Simulation summary

Within r2SCAN meta-GGA, Zr4GaC2Sb (P-6m2) is found to have a width of hyperbolic range of 0.00 eV and a mean interband ε2 from 800 to 2500 nm of 38.
Nb2CuSi2 (Immm) was studied in HSE06 hybrid DFT, where its lowest optical phonon at the zone centre (negative if imaginary) equals 133.0 cm⁻¹.
Ag3SbTe3 (R3c) was studied in LAK (remark: doubtful: it includes the strain energy of another functional's geometry), where its formation energy equals -0.10 eV/atom.
Within r2SCAN meta-GGA, Zr2Re (P42/mnm) is found to have a states at the Fermi level per eV per atom of its element (Zr 4d) of 0.82 and a states at the Fermi level per eV per atom of its element (Re 5d) of 0.64.
Within r2SCAN meta-GGA, Zn4V2O9 (P2_1) is found to have a refractive indices for light polarised (at θ = 71° from z and φ = 180° from x) of 2.046, a refractive indices for light polarised (along b) of 2.056 and a refractive indices for light polarised (at θ = 19° from z and φ = 0° from x) of 2.094.
Within r2SCAN meta-GGA, Li3CmAs2 (P-3m1) is found to have a states at the Fermi level of 0.011 per eV per atom.
Within r2SCAN meta-GGA, Hf2V2O8(SO4) (Cc) is found to have a formation energy of -2.72 eV/atom.
Within r2SCAN+rVV10, Ta2P3Se8 (Pbam) is found to have a nearest neighbours (P–Se) of 2.42 Å and a nearest neighbours (Ta–Se) of 2.59 Å.